Crystal; Space group; Functional; Result
C2H6Hg; P21/c, no. 14; rVV10; "cell volume V 381.8 Å³; number of atoms in the cell 36"
CaLuSi2; P21/m, no. 11; DFT-r2SCAN; cell volume V (Z = 2) 171.8 Å³
ZnS; P3m1, no. 156; PET-OMat-S (machine-learned potential); unit-cell volume (32 atoms) 646.6 Å³
TlRhS2; R3m, no. 160; PET-OMAD-S (machine-learned potential); conventional cell volume (hexagonal axes, 12 atoms) 235.9 Å³
NiAuIn2; P-3m1; r²SCAN+rVV10; volume of the conventional unit cell (4 atoms) 77.44 Å³
ScHfMo4; F-43m; optB88-vdW; "unit-cell volume (24 atoms) 435.0 Å³; volume per atom 18.12 Å³"
Mg3Cd; Pm-3m, no. 221; DFT-PBEsol; "volume of the unit cell 85.23 Å³; number of formula units Z 1"
In3VO4; Imm2, no. 44; DFT-r2SCAN; "cell volume 295.9 Å³; number of atoms in the cell 16"
quadruple perovskite LaCu3Cr4O12; -; r²SCAN+U; "unit cell volume 392.0 Å³; number of atoms in the cell 40"
Ge2Te5; C2/m, no. 12; optPBE-vdW; "cell volume V 472.0 Å³; number of atoms in the cell 14"
Pb4Se3Te; P2/c, no. 13; DFT-PBEsol; "cell volume V 474.7 Å³; number of formula units Z 2"
Pt6NiIrSi8; Cm, no. 8; DFT-r2SCAN; "unit cell volume (Z = 2) 467.1 Å³; volume per atom 14.60 Å³"
In6Al; C2/m; PET-MAD-S 1.6 (machine-learned potential); "cell volume 346.9 Å³; number of atoms in the cell 14"
Ti6RhCu; I4/mmm, no. 139; PET-OMat-S (machine-learned potential); cell volume V (Z = 2) 254.2 Å³
HfZrS4; P2/m, no. 10; rVV10; "unit cell volume 277.9 Å³; number of formula units Z 2; volume per atom 23.16 Å³"
Ta2Nb2WB5; R-3m, no. 166; PET-OMat-S (machine-learned potential); cell volume (hexagonal axes, Z = 3) 360.1 Å³